TaRuAs (space group F-43m, cubic) by HSE03 → calculated energy gap 1.1 eV
RuBC (space group Amm2, orthorhombic) by GGA-PBEsol → calculated energy gap 0.0 eV
AuCu₂Sn (space group P3m1, trigonal) by HSE06 → calculated energy gap 0.0 eV
GdPd2Si2 (space group I4/mmm), -1.5% uniaxial strain along [001] by HSE03 → calculated energy gap 0.0 eV